Calculated properties

monoclinic hafnia, sulfur-on-oxygen substitution; HSE06 (remark: S_O(+8) may not be converged; the host may rearrange around S_O(+6); S_O(+6) may not be converged); ε(8+/6+) − E_v 0.42 eV; E_c − ε(8+/6+) 5.27 eV
CuAu-ordered GaAs0.5P0.5 in P-4m2, No. 115, antisite phosphorus on the gallium sublattice; r2SCAN with HSE06 band edges; ε(2+/+) − E_v 0.70 eV; E_c − ε(2+/+) 1.19 eV; ε(+/0) − E_v 0.96 eV; E_c − ε(+/0) 0.93 eV; ε(0/−) − E_v 1.65 eV; E_c − ε(0/−) 0.25 eV
wurtzite AlN in P63mc, Ag on Al's site; HSE06; ε(+/0) − E_v 1.03 eV; E_c − ε(+/0) 4.57 eV; ε(0/−) − E_v 1.69 eV; E_c − ε(0/−) 3.91 eV; ε(−/2−) − E_v 2.49 eV; E_c − ε(−/2−) 3.11 eV
Na3SbO3 in I-43m, No. 217, chromium-on-antimony substitution; DD-RSH-CAM; ε(+/0) − E_v 1.04 eV; E_c − ε(+/0) 4.43 eV; ε(0/−) − E_v 4.47 eV
tetragonal zinc orthotitanate, native zinc interstitial; HSE06 (remark: further charges may be stable); ε(2+/+) − E_v 3.53 eV; E_c − ε(2+/+) 0.63 eV
CaGaO(BO3) in Ccc2, No. 37, fluorine-on-oxygen substitution, site 8d at 0.15 0.37 0.73; r2SCAN with HSE06 band edges (remark: further charges may be stable); ε(+/−) − E_v 4.52 eV; E_c − ε(+/−) 1.33 eV
BaSi7N10 in Pc, No. 7, phosphorus-on-silicon substitution, site 2a at 0.42 0.03 0.34; DD-RSH-CAM; ε(+/−) − E_v 4.53 eV; E_c − ε(+/−) 1.77 eV
Tb2Ti2O5S2 in I4/mmm, Zr on Tb's site; HSE06 (remark: 4f levels left out); ε(+/0) − E_v 1.89 eV; E_c − ε(+/0) 0.00 eV
alpha-aluminum oxide in R-3c, No. 167, calcium-calcium pair (Ca_Al–Ca_Al); HSE06 (remark: the host may rearrange around Ca_Al–Ca_Al(+2); the host may rearrange around Ca_Al–Ca_Al(+1)); ε(2+/+) − E_v 0.30 eV; E_c − ε(2+/+) 7.81 eV
BaThBr6 in Pmma, No. 51, bromine monovacancy, site 2f at 0.25 0.5 0.04; DD-RSH-CAM (remark: further charges may be stable); ε(+/0) − E_v 4.55 eV; E_c − ε(+/0) 0.52 eV
AgCu2NbSe4 in P-42m, No. 111, antisite copper on the niobium sublattice; DD-RSH-CAM; ε(2−/3−) − E_v 2.36 eV; E_c − ε(2−/3−) 0.11 eV
β-tungsten disilicide, gallium-on-silicon substitution; DD-RSH-CAM; ε(0/−) − E_v 0.00 eV; E_c − ε(0/−) 0.26 eV
indium monosulfide in Pnnm, No. 58, phosphorus-on-sulfur substitution; r2SCAN with HSE06 band edges (remark: further charges may be stable); ε(+/−) − E_v 0.77 eV; E_c − ε(+/−) 1.43 eV
AgBiCr2O8 in I-4, No. 82, nitrogen-on-oxygen substitution, site 8g at 0.13 0.74 0.83; DD-RSH-CAM (remark: By its imaginary polar vibration the perfect crystal would distort at 0 K, and these numbers are for the undistorted form); ε(3+/2+) − E_v 0.75 eV; E_c − ε(3+/2+) 2.55 eV
CuZn3InS5 in P1, No. 1, cobalt-on-zinc substitution, site 1a at 0.0 0.2 0.4; r2SCAN with HSE06 band edges (remark: further charges may be stable); ε(0/−) − E_v 2.15 eV; E_c − ε(0/−) 0.02 eV
KNa2BO3 in Pmmn, No. 59, magnesium-on-sodium substitution; DD-RSH-CAM (remark: further charges may be stable); ε(+/−) − E_v 6.74 eV; E_c − ε(+/−) 0.83 eV
ErMoO4Cl in C2/m, No. 12, antisite erbium on the molybdenum sublattice; HSE06 (remark: 4f levels left out); ε(+/0) − E_v 0.76 eV; E_c − ε(+/0) 3.00 eV; ε(2−/3−) − E_v 2.22 eV; E_c − ε(2−/3−) 1.53 eV
hexagonal La2O3 in P-3m1, N on O's site next to Sr on La's site; HSE06 (remark: the host may rearrange around N_O–Sr_La(+4); N_O–Sr_La(+4) may not be converged); ε(4+/3+) − E_v 1.48 eV; E_c − ε(4+/3+) 3.82 eV
delafossite AgAlO2 in R-3m, Sr on Ag's site; r2SCAN with HSE06 band edges (remark: further charges may be stable); ε(+/0) − E_v 2.73 eV; E_c − ε(+/0) 0.07 eV
Zn4B6O13 in I-43m, C on O's site, site 2a at 0 0 0; HSE06 (remark: further charges may be stable); ε(0/−) − E_v 2.53 eV; E_c − ε(0/−) 2.95 eV; ε(−/2−) − E_v 4.06 eV; E_c − ε(−/2−) 1.42 eV
cobalt triphosphide skutterudite, silicon-on-phosphorus substitution; HSE06; ε(0/−) − E_v 0.00 eV; E_c − ε(0/−) 0.19 eV
beta-La2WO6 in P2_12_12_1, No. 19, native oxygen interstitial; HSE06; ε(2+/0) − E_v 1.32 eV; E_c − ε(2+/0) 3.42 eV; ε(0/2−) − E_v 2.55 eV; E_c − ε(0/2−) 2.20 eV
zinc-blende Si0.5Ge0.5 in F-43m, No. 216, boron-boron pair (B_Si–B_Ge), an ordered alloy; r2SCAN (remark: at or just beyond a band edge in HSE06); ε(0/2−) − E_v -0.13 eV
wurtzite GaN in P63mc, P on N's site next to interstitial H; HSE06; ε(+/−) − E_v 2.67 eV; E_c − ε(+/−) 0.52 eV
BS2 in P21/c, Cl on S's site, site 4e at 0.24 0.03 0.27; HSE06; ε(+/0) − E_v 1.04 eV; E_c − ε(+/0) 2.23 eV; ε(0/−) − E_v 1.66 eV; E_c − ε(0/−) 1.61 eV
O45.45Si36.36N18.18 glass, fluorine-on-nitrogen substitution, mean over sites; HSE06 (remark: this method failed its lab check in oxides; a learned potential made the glass; HSE06 spreads holes too much in silica); ε(2+/0) − E_v 1.53 eV; E_c − ε(2+/0) 3.93 eV
sinoite (disilicon dinitride oxide), native oxygen interstitial; HSE06; ε(0/2−) − E_v 2.98 eV; E_c − ε(0/2−) 3.61 eV
YSc2In3Se6 in C2/m, No. 12, antisite indium on the yttrium sublattice; r2SCAN+rVV10 with HSE06 band edges (remark: further charges may be stable); ε(0/2−) − E_v 0.12 eV; E_c − ε(0/2−) 0.61 eV
beta-silicon nitride, vacancy-carbon pair (V_Si–C_Si); r2SCAN (remark: the host may rearrange around C_Si–v_Si(-2); C_Si–v_Si(-4) may not be converged; C_Si–v_Si can rearrange into a lower defect); ε(2−/4−) − E_v 2.69 eV
brookite titania, chlorine-on-oxygen substitution, site 8c at 0.18 0.51 0.35; HSE06 (remark: further charges may be stable); ε(+/0) − E_v 3.72 eV; E_c − ε(+/0) 0.15 eV
Sr2VN3 in C2/c, No. 15, nitrogen monovacancy, site 8f at 0.22 0.34 0.37; DD-RSH-CAM; ε(3+/2+) − E_v 1.00 eV; E_c − ε(3+/2+) 2.06 eV; ε(2+/+) − E_v 1.17 eV; E_c − ε(2+/+) 1.89 eV
SrMgB2O5 in P21/c, B vacancy, site 4e at 0.18 0.09 0.43; HSE06; ε(−/3−) − E_v 3.80 eV; E_c − ε(−/3−) 2.82 eV